DFT results

vdW-DF2 gives Br2GeI2Rb2 (I4/mmm) a directional harmonic mean hole mass ⟨1/mh*⟩⁻¹ of 0.228 m_0.
DFT (r2SCAN) gives NaO16Sr7Zn8 (Cm) (remark: the magnetic order is undecided) a maximum local magnetic moment of 0.11 μB, a spontaneous magnetization of 0.02 T, a modulus of the electron spin polarization P(EF) of 37 % and a lowest energy among non-FM spin configurations, referenced to FM of 2 meV per magnetic atom.
r2SCAN shifted to the HSE06 gap gives CsBr2F11 (I4/mcm) a RI (long-wavelength limit) of 1.58, an electronic contribution to the dielectric constant of 2.49, a refractive index at 589 nm of 1.62, a long-wavelength birefringence of 0.026, a birefringence at 589 nm of 0.044 and an Abbe number Vd of 19.
DFT (r2SCAN) predicts that H3Np (Cmc2_1) has a Np 6d orbital occupancy per atom of 2.0, a neptunium 6d band centre (filled states only, valence band top at zero) of -3.91 eV, a Np 5f orbital occupancy per atom of 4.2, a neptunium 5f band centre (filled states only, valence band top at zero) of -0.36 eV, a H 1s orbital occupancy per atom of 1.0 and a hydrogen 1s band centre (filled states only, valence band top at zero) of -3.88 eV.
DFT (r2SCAN) gives amorphous Zr–Fe (76 at.% Zr and 24 at.% Fe) (remark: a learned potential made the glass) a constant-volume specific heat (harmonic approximation, 500 K) of 0.297 J/g·K and a constant-volume specific heat (harmonic approximation, 600 K) of 0.299 J/g·K.
r2SCAN+rVV10 predicts that C10H18N2O7Zn (P-1) has an elastic modulus c45 of 0.6 GPa, an elastic modulus c46 of 4.9 GPa and an elastic modulus c56 of 0.9 GPa.
DFT (r2SCAN) gives CeHo3S6 (P21/m) an average volume of cerium atoms by Bader partitioning of 19.9 Å³, an average volume of holmium atoms by Bader partitioning of 15.3 Å³ and an average volume of sulfur atoms by Bader partitioning of 28.2 Å³.
DFT (r2SCAN) predicts that Mn2Ta3Ti (P4/mmm) has a shear modulus μ of 101 GPa, a modulus of elasticity of 260 GPa, a Poisson's ratio of 0.29, a volumetric mass density of 12.8 g cm⁻³, a modulus of hydrostatic compression of 208 GPa and a universal anisotropy of 0.32.
DFT (r2SCAN) gives tin-119 Mössbauer spectra of Ga2MgO6Sn (R3) a δIS (Sn, rel. to CaSnO3 or SnO2) of 0.19 mm/s, a Mössbauer quadrupole splitting of tin of -0.31 mm/s, a principal component of the electric field gradient at the tin site of 3.76 ×10²¹ V/m² and a quadrupole asymmetry parameter for tin of 0.00.
DFT (r2SCAN) predicts that S6SbSc2Tl3 (C2/m) has a CBM effective mass of 0.29 m_0.
DFT (r2SCAN) gives the (001) surface of Pt5Se4 (P21/c) a vacuum work function of 5.33 eV.
DFT (r2SCAN) gives Sr4Al6WO16 (I-43m) a bulk modulus K of 86 GPa.
hybrid DFT (HSE06) predicts that the (201) surface of Zn2HfO4 (C2/m) (ending in O over Zn, from the bulk band edges) has a surface IP of 7.35 eV.
DFT (r2SCAN) gives MgNbPd4 (C2/m) a Mg–Pd nearest-neighbor distance of 2.76 Å, a Nb–Pd nearest-neighbor distance of 2.77 Å and a closest Pd–Pd contact distance of 2.77 Å.
r2SCAN+rVV10 gives Cs2SnTe4 (Pnma) a lattice thermal conductivity along the most conductive direction at 300 K (BTE, r2SCAN) of 0.47 W/m-K.
DFT-LDA gives Ir6MoNb (P-6m2) (+2.4% uniaxial strain along [1-100]) (remark: doubtful: the average over energy may be far from the value at the Fermi level itself, and can even change the other way) a density of states N(E) averaged over approximately EF ± 0.2 eV of 0.501 states/eV per atom.